Simulation summary

At the DFT (r2SCAN) level, the (100) surface of SrGe2B2O8 (Pnma) (ending in O (out of 3 O) over 2 B, 2 O (out of 3 O) and 2 O) shows a direction-averaged surface stress (tensile positive) of 0.2 N/m.

At the r2SCAN+U level, SrWF₅ (C2/c, monoclinic) shows an elastic constant C46 of -8.7 GPa.

According to DFT (r2SCAN), K₂UZrO₆ (Fm3̄m, cubic) has an E(VB) − E(VB−1) of 0.00 eV.

According to r2SCAN+D3(BJ), an ultrathin sheet of Sn₂PtS₆ (C2/m, monoclinic) (1 layer thick) has an energy of cleavage of 0.3 J/m².

According to DFT (r2SCAN), Zr₂RuZn₃ (R3̄m, rhombohedral) has a magnitude of the Ru quadrupole coupling constant of 51.0 MHz, a max. NQR freq. (Ru) of 15.3 MHz, a Zn-site Vzz of -4.81 ×10²¹ V/m², an EFG asymmetry parameter η at the Zn site of 0.46, a magnitude of the Zn quadrupole coupling constant of 14.2 MHz and a max. NQR freq. (Zn) of 4.10 MHz.

At the r2SCAN+rVV10 with HSE06 band edges level, a trigonal CaSb₂O₆ (101̄1)/rhombohedral TlErS₂ (0001) junction (remark: 4f levels left out) shows a valence band offset ΔEv (positive if lower in TlErS₂) of -4.59 eV and a conduction band offset ΔEc (positive if lower in TlErS₂) of -1.60 eV.

At the DFT-LDA level, NiSO₄ (Cmcm, orthorhombic) shows a computed lowest direct bandgap of 0.86 eV.

According to DFT (r2SCAN), a Pd₈Sb(301) slab (I4/mmm, tetragonal) has a workfunction of 5.0 eV.

At the r2SCAN + SOC level, conduction electrons in Tm₂O₂(CN₂) (P3̄m1, trigonal) shows a largest ratio of power factor to scattering time at 300 K of 3.7 ×10¹⁰ W/(m K² s), a largest ratio of power factor to scattering time at 600 K of 12 ×10¹⁰ W/(m K² s) and a largest ratio of power factor to scattering time at 900 K of 24 ×10¹⁰ W/(m K² s).

At the r2SCAN+rVV10 level, YAsTe (Pnma, orthorhombic) (remark: without LO-TO splitting) shows a highest phonon wavenumber at q = 0 (without LO–TO splitting) of 231 cm⁻¹.

According to r2SCAN with HSE06 band edges, a crystalline W₃TiN₄/a-ZrO₂ gate stack, with 2 interfacial O atoms per nm² (remark: a learned potential made the glass; doubtful) has a p-SBH of 4.012 eV.

At the r2SCAN+rVV10 with HSE06 band edges level, Se on the Si site in Ag₂CdSiSe₄ (I4̄2m, tetragonal) (under the most favorable growth conditions for the defect) (remark: further charges may be stable) shows a defect formation energy ΔHD,q (q = 0, EF = EV) of 1.48 eV, a defect formation energy ΔHD,q (q = -1, EF = EV) of 2.70 eV and a defect formation energy ΔHD,q (q = -2, EF = EV) of 4.03 eV.